Calculations on SbF₃ (R3̄) with r2SCAN+rVV10 yield a unit cell volume (hexagonal axes) of 391.7 Å³ and a number of atoms in the cell of 24.

With revPBE, we obtain for Bi4Si3O12 (I-43d) a conventional cell volume of 1186 Å³ and a number of formula units Z of 4.

With PBE+D3(BJ), we obtain for AlB₇N₈ (Imm2) a unit cell volume of 303.4 Å³ and a number of formula units Z of 2.

With r2SCAN, we obtain for CsMoBr₆ (R3̄m) a cell volume (hexagonal axes, 24 atoms) of 838.3 Å³ and a volume per atom of 34.93 Å³.

Calculations on AgSbTe₂ (R3̄m) with PET-MAD-S 1.6 (machine-learned potential) yield a cell volume (hexagonal axes) of 342.1 Å³, a number of atoms in the cell of 12 and a volume per atom of 28.51 Å³.

Calculations on ZnSe (P63mc) with PBEsol yield a volume of the unit cell (20 atoms) of 447.1 Å³ and a volume per atom of 22.36 Å³.

Calculations on Ta2Nb2W4BC3 (Cm) with PET-OMat-S (machine-learned potential) yield a unit cell volume (24 atoms) of 322.8 Å³.

With PBEsol, we obtain for Ti₂Rh (I4/mmm) a cell volume of 88.89 Å³, a number of formula units Z of 2 and a volume per atom of 14.82 Å³.

Calculations on FeCuS (P4/nmm) with LDA yield a cell volume (6 atoms) of 73.06 Å³ and a volume per atom of 12.18 Å³.

Calculations on Fe₂CoPt₃ (P2/m) with PBEsol yield a cell volume V of 79.62 Å³ and a number of atoms in the cell of 6.

Calculations on Ag3Ir(CN)6 (Im-3m) with r2SCAN yield a cell volume V of 1112 Å³ and a number of formula units Z of 2.

With LDA, we obtain for ordered Ba₀.₅Sr₀.₅Mg₂ (F4̄3m) a cell volume V (24 atoms) of 723.4 Å³ and a volume per atom of 30.14 Å³.

Calculations on 1212-type TlBa₂PrCu₂O₇ with r2SCAN yield a unit cell volume (Z = 1) of 192.0 Å³.

With r2SCAN, we obtain for Pd2CuSn (Fm-3m) a unit cell volume of 246.1 Å³, a number of formula units Z of 4 and a volume per atom of 15.38 Å³.

With PET-MAD-S 1.6+D3(BJ) (machine-learned potential), we obtain for MgTa₂Se₃S (Pmn2₁) a volume of the unit cell (Z = 2) of 275.5 Å³ and a volume per atom of 19.68 Å³.

With PET-OMAD-S (machine-learned potential), we obtain for rock-salt GeSe (Fm-3m) a unit cell volume (Z = 4) of 172.0 Å³.

With MACE-MPA-0 (machine-learned potential), we obtain for Cs₂Cu₂ZrTe₄ (C222) a volume of the unit cell (Z = 2) of 645.9 Å³.

With PBEsol, we obtain for Ca₂Sn₃O₈ (C2/m) a cell volume V (Z = 2) of 359.4 Å³.

Calculations on MnO (P4₂/mmc) with SevenNet-l3i5 (machine-learned potential) yield a conventional cell volume of 54.92 Å³ and a number of formula units Z of 2.

With SevenNet-l3i5 (machine-learned potential), we obtain for KScO₂ (R3̄m) a volume of the unit cell (hexagonal axes) of 169.0 Å³ and a number of formula units Z of 3.

With r2SCAN, we obtain for cubic Heusler Ni₂MnGa a unit-cell volume (16 atoms) of 192.0 Å³ and a volume per atom of 12.00 Å³.

Calculations on Mg₆AgZn (I4/mmm) with PBEsol yield a conventional cell volume (16 atoms) of 320.9 Å³.

With r2SCAN, we obtain for BaLa5Ir3 (P3m1) a unit cell volume (Z = 1) of 311.7 Å³.

Calculations on Nb (P63/mmc) with PBEsol yield a cell volume V (12 atoms) of 219.0 Å³.